SnGe2SiO8 (Cmmm, No. 65)
functional: r2SCAN meta-GGA
unit-cell volume: 230.4 Å³
number of formula units Z: 2

InAlO2 (I4mm, No. 107)
functional: r2SCAN meta-GGA
unit-cell volume: 120.0 Å³
number of atoms in the cell: 8